Computed values

crystal & space group & theory & result \\
\hline
NaZnF3 & R3c & r2SCAN & cell volume V (hexagonal axes, Z = 6) 357.6 Å³ \\
VCu2 & Immm & PBEsol & cell volume (Z = 2) 71.04 Å³; volume per atom 11.84 Å³ \\
MgZnSnO$_{4}$ & P4$_{1}$22 & HSE06 & unit cell volume (Z = 4) 320.9 Å³; volume per atom 11.46 Å³ \\
4H-Si & P63/mmc & PET-OMat-S (machine-learned potential) & unit cell volume 163.4 Å³; number of atoms in the cell 8 \\
yttrium monoaluminate & Imma & r2SCAN & cell volume V 202.2 Å³; number of formula units Z 4; volume per atom 10.11 Å³ \\
InAl3As3P & Amm2 & PET-OMAD-S (machine-learned potential) & volume of the unit cell 375.3 Å³; number of atoms in the cell 16; volume per atom 23.45 Å³ \\
Sc$_{4}$SiSe$_{2}$S & Cmmm & r2SCAN & volume of the conventional unit cell 317.3 Å³; number of formula units Z 2; volume per atom 19.83 Å³ \\
Ti$_{4}$SiC$_{2}$ & Cmcm & LDA & unit-cell volume (Z = 4) 339.4 Å³; volume per atom 12.12 Å³ \\